Within DFT (LDA), RbBiTi2O6 (Pm) is found to have a formation energy of -2.74 eV/atom.

Within DFT-PBE, CuCo (P-6m2) is found to have a formation energy of 0.15 eV/atom.

Within DFT (r2SCAN), KSb3O4I2 (P1) is found to have a formation energy of -1.29 eV/atom.

Within PBE+D3(BJ), MgGeN2 (magnesium germanium nitride) (R-3m) is found to have a formation energy of -0.62 eV/atom.

Cs2Ga2GeAs4 (Ibam) was studied in DFT (r2SCAN), where its formation energy equals -0.51 eV/atom.

Na2Li4S3 (I4/mmm) was studied in vdW-DF3-opt2, where its formation energy equals -1.34 eV/atom.

Within SCAN, BeSO4 (beryllium sulfate) (I-4) is found to have a formation energy of -2.09 eV/atom. Experiment gives BeSO4 (I-4) a formation enthalpy of -288.05 kcal/mol (α, 298 K).

Within DFT (r2SCAN), TiOF (titanium(III) oxyfluoride) (I4_1md) is found to have a formation energy of -3.25 eV/atom.

Within DFT (r2SCAN), sodium sulfate-III is found to have a formation energy of -1.97 eV/atom. Experiment gives it a formation enthalpy of -330.9 kcal/mol, or -2.0499 eV/atom (III, 298 K).

Within r2SCAN+rVV10, RhAsO (Pca2_1) is found to have a formation energy of -0.98 eV/atom.

Y2InGe2 (P4/mbm) was studied in DFT (r2SCAN), where its formation energy equals -0.81 eV/atom.

titanium dioxide(B) (C2/m) was studied in DFT (r2SCAN), where its formation energy equals -3.37 eV/atom. Experimentally, TiO2 (rutile, P42/mnm) has a formation enthalpy of -225.7 kcal/mol, or -3.262 eV/atom.